At the r²SCAN+U level, NiAuF4 (space group P2/m) shows a formation energy of -1.5 eV/atom.

At the r2SCAN meta-GGA level, Nb2TcRhAs2 (space group Pmc2_1) shows a formation energy of -0.6 eV/atom.

At the r2SCAN meta-GGA level, PtIn10 (space group P4/mmm) shows a formation energy of -0.1 eV/atom.

According to DFT (PBEsol), TiSnSe4 (space group P2/m) (remark: doubtful: it includes the strain energy of another functional's geometry) has a formation energy of -0.7 eV/atom.

At the r²SCAN+rVV10 level, CuCNO (space group Cmcm) shows a formation energy of 0.3 eV/atom.

At the r²SCAN+rVV10 level, KNaSeS2 (space group Cmc2_1) shows a formation energy of -0.9 eV/atom.

At the DFT (PBE) level, CsCl-type RuAl (remark: doubtful: it includes the strain energy of another functional's geometry) shows a formation energy of -0.6 eV/atom. In experiments on it, the formation enthalpy is -120 kJ/mol.

At the r2SCAN meta-GGA level, NbIrSn (space group Pnma) shows a formation energy of -0.3 eV/atom.

According to optB86b-vdW, Ta2TcSbS6 (space group Amm2) has a formation energy of -0.9 eV/atom.

According to r2SCAN meta-GGA, SrNa (space group Pm-3m) has a formation energy of 0.0 eV/atom.

At the DFT (PBE) level, NaOCN (space group Ima2) shows a formation energy of -0.9 eV/atom.

At the r²SCAN+rVV10 level, KNaSbF7 (space group P3) shows a formation energy of -2.7 eV/atom.

According to DFT-LDA, TiTaC2 (space group P4/mmm) (remark: doubtful: it includes the strain energy of another functional's geometry) has a formation energy of -0.9 eV/atom.

According to DFT (PBEsol), Ba2PbBi2 (space group Immm) has a formation energy of -0.8 eV/atom.

At the r²SCAN+rVV10 level, KAgHgTeSe (space group Cmc2_1) shows a formation energy of -0.6 eV/atom.

According to r2SCAN meta-GGA, KPd2As2 (space group I4/mmm) has a formation energy of -0.5 eV/atom.

According to HSEsol, LuCu2ScS4 (space group P2/m) has a formation energy of -1.6 eV/atom.

According to r²SCAN+U, beta′-LiNiPO4 has a formation energy of -2.3 eV/atom.

At the r²SCAN+rVV10 level, Tl3BiI6 (space group C2/m) shows a formation energy of -0.6 eV/atom.

At the r2SCAN meta-GGA level, AcFe2Si2 (space group I4/mmm) shows a formation energy of -0.4 eV/atom.

According to r2SCAN meta-GGA, SmIr4B4 (space group P42/n) has a formation energy of -0.6 eV/atom.

At the r2SCAN meta-GGA level, FeCrF6 (space group R-3) shows a formation energy of -2.9 eV/atom.

According to r2SCAN meta-GGA, ScSiO2(PO4) (space group P1) has a formation energy of -3.0 eV/atom.

According to r²SCAN+rVV10, LaTa3B2 (space group P6/mmm) has a formation energy of -0.2 eV/atom.